Simulation summary

Holes in HgC₁₂N₆H₈Br₂ (space group P-1) was studied in r2SCAN+SOC (remark: The undoped crystal's own electrons and holes change the coefficient by 10 μV/K or more up to 10¹⁸ per cm³ at 900 K, and the second set's often at heavier doping and lower temperature too. Those values hang on the gap, and on giving electrons and holes the same relaxation time. r2SCAN usually makes a gap too narrow. HSE06 gives these bands a gap of 2.51 eV), where its 600 K Seebeck coefficient when doped to 1e+18 carriers per cubic centimeter equals 713 μV/K, its 600 K Seebeck coefficient when doped to 1e+19 carriers per cubic centimeter equals 514 μV/K, its 600 K Seebeck coefficient when doped to 1e+20 carriers per cubic centimeter equals 316 μV/K and its 600 K Seebeck coefficient when doped to 1e+21 carriers per cubic centimeter equals 118 μV/K.
Within WC, VPt (space group P4/mmm) (+1% biaxial strain in the (001) plane) is found to have a theoretical energy gap of 0.00 eV.
LiCu₃TiTe₄ (space group P-43m) (ε_biax = +3% in the (111) plane) was studied in HSE06, where its cell volume per atom equals 26.3 Å³ per atom.
Within r2SCAN, La2Pt3ZnAl4 (space group P-4m2) is found to have an imaginary dielectric function ε2 (interband only) at 0.5 eV of 76, an imaginary dielectric function ε2 (interband only) at 0.75 eV of 41, an imaginary dielectric function ε2 (interband only) at 1 eV of 26, an imaginary dielectric function ε2 (interband only) at 1.25 eV of 25, an imaginary dielectric function ε2 (interband only) at 1.5 eV of 26 and an imaginary dielectric function ε2 (interband only) at 2 eV of 13.